Simulation summary

Compound, Space group, Functional, r2SCAN band gap without spin-orbit coupling [eV]
rhombohedral GeNbP₃O₁₂, R3c, r2SCAN, 3.65
triclinic MoSrON₂, P1, r2SCAN, 1.12